DFT-r2SCAN run on Cu3Ga4La2Sn (space group P-4m2, #115) finished: nearest-neighbour Cu–Ga distance = 2.40 angstrom, nearest-neighbour Ga–Sn distance = 2.69 angstrom, nearest-neighbour La–Ga distance = 3.25 angstrom
DFT-r2SCAN run on GeMg3Rh3 (space group R-3m, #166) finished: nearest-neighbour Mg–Rh distance = 2.60 angstrom, nearest-neighbour Rh–Ge distance = 2.60 angstrom
DFT-r2SCAN run on Pb3CdF8 (space group Pm-3m) finished: nearest-neighbour Cd–F distance = 2.39 angstrom, nearest-neighbour Pb–F distance = 2.54 angstrom
r²SCAN+rVV10 run on Cl3OV (space group Pnma, #62) finished: nearest-neighbour V–O distance = 1.56 angstrom, nearest-neighbour V–Cl distance = 2.13 angstrom
r²SCAN+rVV10 run on C19H18O (space group C2, #5) finished: nearest-neighbour C–H distance = 1.08 angstrom, nearest-neighbour C–O distance = 1.24 angstrom, nearest-neighbour spacing d(C–C) = 1.35 angstrom
DFT-r2SCAN run on RhSi2Y3 (space group Pnma, #62) finished: nearest-neighbour Rh–Si distance = 2.50 angstrom, nearest-neighbour Y–Rh distance = 2.83 angstrom
r²SCAN+rVV10 run on AuBr2Cs4I (space group P2/m, #10) finished: nearest-neighbour Cs–Br distance = 3.58 angstrom, nearest-neighbour Cs–Au distance = 3.66 angstrom, nearest-neighbour Cs–I distance = 3.75 angstrom
DFT-r2SCAN run on C2DyKO6 (space group C2/c, #15) finished: nearest-neighbour C–O distance = 1.26 angstrom, nearest-neighbour Dy–O distance = 2.27 angstrom, nearest-neighbour K–O distance = 2.78 angstrom
DFT-r2SCAN run on GeIn2S4 (space group Pnma, #62) finished: nearest-neighbour Ge–S distance = 2.47 angstrom, nearest-neighbour In–S distance = 2.47 angstrom
DFT-r2SCAN run on CdZnS2 (space group I-42d) finished: nearest-neighbour Zn–S distance = 2.34 angstrom, nearest-neighbour Cd–S distance = 2.54 angstrom
r²SCAN+rVV10 run on As2KPRb (space group Fmmm, #69) finished: nearest-neighbour As–P distance = 2.28 angstrom, nearest-neighbour K–As distance = 3.43 angstrom, nearest-neighbour Rb–As distance = 3.51 angstrom
DFT-r2SCAN run on Al4LuNi (space group Cmcm, #63) finished: nearest-neighbour Ni–Al distance = 2.30 angstrom, nearest-neighbour spacing d(Al–Al) = 2.59 angstrom, nearest-neighbour Lu–Al distance = 2.95 angstrom
DFT-r2SCAN run on gamma′-Ni3Al (space group Pm-3m) finished: nearest-neighbour Ni–Al distance = 2.49 angstrom, nearest-neighbour spacing d(Ni–Ni) = 2.49 angstrom
DFT-r2SCAN run on DyFe2Si2 (space group I4/mmm, #139) finished: nearest-neighbour spacing d(Si–Si) = 2.38 angstrom, nearest-neighbour Fe–Si distance = 2.39 angstrom, nearest-neighbour Dy–Si distance = 2.97 angstrom
DFT-r2SCAN run on As4Ni6Y (space group P-6m2, #187) finished: nearest-neighbour Ni–As distance = 2.32 angstrom, nearest-neighbour Y–As distance = 2.90 angstrom
DFT-r2SCAN run on iron diboride (space group Pnma, #62) finished: nearest-neighbour spacing d(B–B) = 1.73 angstrom, nearest-neighbour Fe–B distance = 2.01 angstrom